According to r²SCAN, InAu2Ag2 [C2/c, No. 15] has a unit cell volume of 363.4 Å³, a number of atoms in the cell of 20 and a volume per atom of 18.17 Å³.
According to vdW-DF-C09, Al2In2BP5 [Cm] has a unit cell volume (20 atoms) of 409.7 Å³.
According to GGA-PBEsol, calcium pyroniobate [C2/m, No. 12] has a unit cell volume of 348.6 Å³ and a number of formula units Z of 2.
At the CHGNet 0.3.0 (machine-learned potential) level, RuCaBaO4 [I4mm, No. 107] shows a unit cell volume of 204.4 Å³, a number of atoms in the cell of 14 and a volume per atom of 14.60 Å³.
According to GGA-PBEsol, Cu2V [Cmcm, No. 63] has a unit cell volume of 144.5 Å³ and a number of atoms in the cell of 12.
According to r2SCAN+rVV10, Cu2SrSb2 [P4/nmm, No. 129] has a unit cell volume (Z = 2) of 220.8 Å³.
According to PET-OMat-S+D3(BJ) (machine-learned potential), potassium fluoride [P6_3/mmc, No. 194] has a unit cell volume (4 atoms) of 93.02 Å³.
At the PET-MAD-S 1.6 (machine-learned potential) level, CuFrAs [C2/m, No. 12] shows a unit cell volume (12 atoms) of 382.9 Å³.
At the r²SCAN level, Nb4Si3P5 [P-42m, No. 111] shows a unit cell volume of 181.3 Å³ and a number of atoms in the cell of 12.
At the r²SCAN level, GaNaSe2 [Pna2_1, No. 33] shows a unit cell volume (Z = 4) of 426.6 Å³.
According to r²SCAN, Zn12Tb [I4/mmm, No. 139] has a unit cell volume (Z = 2) of 392.3 Å³.
At the SevenNet-0 (machine-learned potential) level, Y3CoGaS7 [P63] shows a unit cell volume (24 atoms) of 491.1 Å³.
According to r²SCAN, 1T-ZrTe2 [P-3m1] has a unit cell volume of 97.53 Å³, a number of formula units Z of 1 and a volume per atom of 32.51 Å³.
At the r2SCAN+rVV10 level, RhNiEr2Sb2 [P-4m2, No. 115] shows a unit cell volume of 128.6 Å³, a number of formula units Z of 1 and a volume per atom of 21.43 Å³.
According to r²SCAN, NiCs2GeBr6 [R3m, No. 160] has a unit cell volume (hexagonal axes, 60 atoms) of 1982 Å³.
According to HSE, Sn2ReZrS8 [C2/m, No. 12] has a unit cell volume of 557.5 Å³ and a number of formula units Z of 2.